Calculated properties

YIr2CuB (space group #123) | r2SCAN (remark: metallic, and in good metals electrons carry most of the heat) | ratio of bulk modulus to shear modulus 3.16 | longitudinal acoustic velocity 4.73 km/s | v_t 2.23 km/s | mean sound velocity v_m 2.51 km/s | Debye temp. 306 K | minimum lattice thermal conductivity 0.86 W/mK